DFT results

rhombohedral MoTe2 (R3m) | a model fitted to full electron-phonon transport (PBEsol, on bands fitted to HSE06's, with spin-orbit coupling) | highest direction-averaged hole power factor (PF), modeled by a fit to full matrix elements: 7.1 μW/(cm K²)